DFT results

orthorhombic Sr2Cu2O5 (Pbam), neutral strontium vacancy (V_Sr), Sr-rich conditions by r2SCAN -> formation energy E_f 9.38 eV
rhombohedral Ta3W2Mo3 (R-3m), neutral tungsten on the molybdenum site (W_Mo), 32-site supercell, all Δμ = 0 relative to the elemental phases by r2SCAN+SOC (remark: doubtful: it includes the strain energy of another functional's geometry) -> formation energy E_f 0.16 eV
Sr3CaIrO6 (R-3c), neutral O vacancy, O-rich by r2SCAN -> formation energy E_f 4.25 eV
hexagonal La10In3Sb3 (P-62m), neutral antimony self-interstitial (Sb_i), 32-site supercell, all Δμ = 0 relative to the elemental phases by PBEsol -> formation energy E_f -1.98 eV
triclinic C34H18O20Sr5 (P-1), neutral hydrogen vacancy (V_H), under H-rich conditions, 2i site with fractional coordinates 0.37, 0.64, 0.36 by r2SCAN+rVV10 -> formation energy E_f 1.83 eV
BaHf(PO4)2 (C2/m), neutral P vacancy, P-rich by r2SCAN -> formation energy E_f 12.66 eV
B-vanadia, neutral vanadium vacancy (Vac_V), V-rich conditions by r2SCAN -> formation energy E_f 11.54 eV
In5AsSb4 (Cm), neutral Sb vacancy (site 1 of 2), 30-atom cell, from the pure elements by HSE06 (remark: doubtful: it includes the strain energy of another functional's geometry) -> formation energy E_f 2.69 eV
rhombohedral ordered Sn0.0625Ge0.875Si0.0625 (R3m), neutral germanium vacancy (V_Ge) (site 4 of 14), 48-site supercell, all Δμ = 0 relative to the elemental phases by MACE-MPA-0 (machine-learned potential) (remark: doubtful: a label or description may not fit the structure that was computed) -> formation energy E_f 1.67 eV
rock-salt scandium monobismuthide (Fm-3m), neutral bismuth vacancy (V_Bi), Bi-rich conditions by r2SCAN+rVV10 -> formation energy E_f 3.20 eV
monoclinic WSTe (Cm), neutral tellurium on the sulfur site (Te_S) (site 4 of 4), 24-site supercell, all Δμ = 0 relative to the elemental phases by r2SCAN+rVV10 -> formation energy E_f 1.20 eV
tetragonal BaPd2Ag4 (I4/mmm), neutral barium vacancy (V_Ba), 28-site supercell, all Δμ = 0 relative to the elemental phases by PET-MAD-S 1.6 (machine-learned potential) -> formation energy E_f 2.26 eV
tetragonal V3Mo2Rh (P4/mmm), neutral molybdenum vacancy (Vac_Mo), 24-site supercell, all Δμ = 0 relative to the elemental phases by PBEsol -> formation energy E_f 3.18 eV
tetragonal Ru3RhAl4 (I4/mmm), neutral rhodium vacancy (V_Rh), 40-site supercell, all Δμ = 0 relative to the elemental phases by r2SCAN+SOC -> formation energy E_f 2.90 eV
hP12-tungsten diboride (P6_3/mmc), neutral boron vacancy (V_B), Wyck. 2b, frac. coords. 0 0 0.25, B-rich environment by r2SCAN -> formation energy E_f -0.74 eV
tetragonal Mg4AgIn5 (P4/mmm), neutral indium vacancy (V_In) (site 3 of 3), 40-site supercell, all Δμ = 0 relative to the elemental phases by MS0 (remark: doubtful: it includes the strain energy of another functional's geometry) -> formation energy E_f 1.18 eV
orthorhombic Zr3Mn2Ga6 (Pmmn), neutral manganese vacancy (V_Mn), Mn-rich conditions by r2SCAN -> formation energy E_f 1.60 eV
rhombohedral LiSc2BiO6 (R3), neutral copper interstitial (Cu_i), 40-site supercell, all Δμ = 0 relative to the elemental phases by HSE06 -> formation energy E_f 0.30 eV
orthorhombic Ge2Si5C (Amm2), neutral silicon vacancy (V_Si) (site 3 of 4), 32-site supercell, all Δμ = 0 relative to the elemental phases by HSE06 (remark: doubtful: it includes the strain energy of another functional's geometry) -> formation energy E_f 2.10 eV
Mg2Pd3Cu3 (Pmmm), neutral Cu-on-Mg antisite, 32-atom cell, from the pure elements by r2SCAN -> formation energy E_f 1.17 eV
Y4Ga3Al (Pmm2), neutral Al-on-Y antisite (next to 2 Al and 5 Ga), 32-atom cell, from the pure elements by PBEsol -> formation energy E_f 1.64 eV
hexagonal Ti2MoC2Si (P6_3mc), neutral silicon on the carbon site (Si_C) (next to 3 Mo and 3 Ti), 48-site supercell, all Δμ = 0 relative to the elemental phases by r2SCAN+D3(BJ) -> formation energy E_f 3.21 eV
Zr2MoRh (Fm-3m), neutral Mo-on-Rh antisite, 32-atom cell, from the pure elements by r2SCAN-L -> formation energy E_f 2.10 eV
CaIrSn2 (Cmcm), neutral Ir vacancy, Ir-rich by r2SCAN -> formation energy E_f 1.78 eV
Zr2Ru3In (P4/mmm), neutral Zr vacancy, 24-atom cell, from the pure elements by HSE06 (remark: doubtful: it includes the strain energy of another functional's geometry) -> formation energy E_f 6.49 eV
hexagonal AuCu6Sn5 (P-6m2), neutral copper vacancy (V_Cu) (site 3 of 3), 36-site supercell, all Δμ = 0 relative to the elemental phases by optB88-vdW (remark: doubtful: it includes the strain energy of another functional's geometry) -> formation energy E_f -0.20 eV
trigonal Zr6RuTe2 (P31m), neutral ruthenium on the zirconium site (Ru_Zr) (14-fold site), 27-site supercell, all Δμ = 0 relative to the elemental phases by HSE06 (remark: doubtful: it includes the strain energy of another functional's geometry) -> formation energy E_f 1.64 eV
Na2LaBiTe4 (P2/m), neutral La-on-Na antisite (site 2 of 2), 32-atom cell, from the pure elements by r2SCAN (remark: doubtful) -> formation energy E_f -0.38 eV
cubic Zr3AgN (Pm-3m), neutral nitrogen vacancy (V_N), N-rich conditions by r2SCAN -> formation energy E_f 4.99 eV
triclinic CsSnS3 (P-1), neutral cesium vacancy (V_Cs), Cs-rich conditions by r2SCAN+rVV10 -> formation energy E_f 4.41 eV
cubic RhZnSn (F-43m), neutral zinc self-interstitial (Zn_i), 24-site supercell, all Δμ = 0 relative to the elemental phases by PBEsol -> formation energy E_f -0.01 eV
CaPd4In2Sn (R-3m), neutral Ca-on-In antisite, 32-atom cell, from the pure elements by PBEsol (remark: doubtful) -> formation energy E_f -0.20 eV